Crystal, Space group, Method, Result
Pr6Ti2O6S7, "P2_1/m, no. 11", DFT (r2SCAN), unit cell volume 784.6 Å³; number of atoms in the cell 42
BeSiP2, "Amm2, no. 38", DFT (r2SCAN), volume of the conventional unit cell (Z = 8) 534.4 Å³
L12 ZrIr3, -, DFT (r2SCAN), volume of the unit cell (Z = 1) 61.88 Å³; volume per atom 15.47 Å³
Pb5SSe2Te2, "R3m, no. 160", DFT (PBEsol), volume of the unit cell (hexagonal axes) 891.4 Å³; number of formula units Z 3; volume per atom 29.71 Å³
In2B2PAs3, "R3m, no. 160", DFT-LDA, cell volume (hexagonal axes) 461.0 Å³; number of atoms in the cell 24
CsRbK2Cl4, "P2/m, no. 10", WC, conventional cell volume 275.0 Å³; number of formula units Z 1
CaCuBi, "P6_3/mmc, no. 194", DFT (r2SCAN), volume of the unit cell 149.0 Å³; number of formula units Z 2
Hg5S3Se2, R-3m, MACE-MPA-0 (machine-learned potential), volume of the conventional unit cell (hexagonal axes) 688.6 Å³; number of atoms in the cell 30
TiW5PtAl, "Pmm2, no. 25", MACE-MPA-0 (machine-learned potential), cell volume 125.7 Å³; number of atoms in the cell 8
LiMgPdAl, F-43m, DFT (r2SCAN), cell volume V 243.7 Å³; number of atoms in the cell 16; volume per atom 15.23 Å³
BaPd5Sb3, "Cmcm, no. 63", DFT (r2SCAN), unit cell volume 781.6 Å³; number of formula units Z 4
Mg2Ti(CN2)N2, P-3m1, r2SCAN+rVV10, volume of the conventional unit cell 795.2 Å³; number of atoms in the cell 80
TaW2Pt, "P4/nmm, no. 129", revTPSS, volume of the unit cell 127.7 Å³; number of atoms in the cell 8
La2Th3Sn3B, P63/mcm, DFT (r2SCAN), unit cell volume (18 atoms) 528.7 Å³; volume per atom 29.37 Å³
Cs2KAs, "P4/nmm, no. 129", r2SCAN+rVV10, conventional cell volume 302.6 Å³; number of formula units Z 2
Ba2ZrNbO6, P4/mmm, DFT (PBE), unit-cell volume 146.3 Å³; number of atoms in the cell 10